| formula | space group | method | unit cell volume [Å³] | number of formula units Z |
|---|---|---|---|---|
| Ge5 Sn1 | P-3m1, No. 164 | GFN1-xTB (tight binding) | 306.4 | 2 |